tetragonal Ca₂Ag₄Ga₃Sn in P-4m2 by r2SCAN => unit-cell volume 215.2 Å³, number of formula units Z 1, volume per atom 21.52 Å³